Simulation summary

## Ta6W5Ir in Immm
r2SCAN+rVV10 results
cell volume (Z = 2): 396.2 Å³

## AlB2-type vanadium diboride
GGA-PBEsol results
cell volume (3 atoms): 22.99 Å³

## BaCaAc2Te4 in R-3m
r2SCAN+rVV10 results
cell volume (hexagonal axes): 887.5 Å³
number of atoms in the cell: 24

## Sr2ZnN2 in I4/mmm
HSE results
cell volume: 190.1 Å³
number of formula units Z: 2

## Ga$_{2}$Al$_{3}$P$_{2}$N$_{3}$ in R3m, no. 160
r²SCAN results
cell volume (hexagonal axes): 429.6 Å³
number of atoms in the cell: 30

## NaNO3 in P4332
r²SCAN results
cell volume (Z = 4): 489.6 Å³

## Ru$_{2}$B$_{3}$ in P6$_{3}$/mmc, no. 194
r2SCAN-L results
cell volume: 94.57 Å³
number of formula units Z: 2

## LaY$_{2}$Lu$_{3}$N$_{6}$ in C2/m, no. 12
r²SCAN results
cell volume (Z = 2): 351.7 Å³